First-principles data

| formula | space group | system | method | remark | result |
|---|---|---|---|---|---|
| YInSe3 | P3m1 | sheet, 1 layer | mTASK | doubtful | surface ionisation energy 7.43 eV |
| chalcopyrite copper gallium telluride(110) surface | - | - | the study of adsorption in HSE06+D4 (starting from r2SCAN's structures) | at this coverage | HSE06+D4 adsorption energy of hydrogen 0.65 eV |